Sc6Ge2VS6 [Fm-3m] by DFT-r2SCAN → cell volume (Z = 4) 1174 Å³
Mn2Fe2Ni3 [Imm2] by MACE-MPA-0 (machine-learned potential) → cell volume 157.4 Å³, number of formula units Z 2
NpRu2Si2 (neptunium ruthenium silicide) [I4/mmm, No. 139] by DFT-r2SCAN → volume of the conventional unit cell 168.2 Å³, number of atoms in the cell 10, volume per atom 16.82 Å³
AlPS2Se2 [P1] by DFT-r2SCAN → cell volume V 149.1 Å³, number of atoms in the cell 6, volume per atom 24.86 Å³
orthorhombic strontium molybdate(IV) by PET-OMat-S (machine-learned potential) → conventional cell volume 265.8 Å³, number of atoms in the cell 20
Ti3Mo3C2O4 [P-3m1, No. 164] by DFT-r2SCAN → conventional cell volume (12 atoms) 123.7 Å³
fluorite-type AuIn2 by r2SCAN+rVV10 → unit cell volume (12 atoms) 277.9 Å³
BaTiN2 (barium titanium nitride) [P4/nmm, No. 129] by DFT-r2SCAN → unit cell volume 127.7 Å³, number of formula units Z 2, volume per atom 15.96 Å³
Au-In-Pb compound Au2In3Pb [Pn-3m, No. 224] by DFT-r2SCAN → cell volume (Z = 2) 300.6 Å³, volume per atom 25.05 Å³
Ga4SeS3 [P3m1, No. 156] by r2SCAN+rVV10 → unit cell volume 178.6 Å³, number of atoms in the cell 8, volume per atom 22.32 Å³
SrYNO [P4/mmm, No. 123] by DFT-HSE06 → unit-cell volume (4 atoms) 63.12 Å³, volume per atom 15.78 Å³
kesterite-type CZTSe by PET-OMat-S+D3(BJ) (machine-learned potential) → volume of the conventional unit cell 365.8 Å³, number of formula units Z 2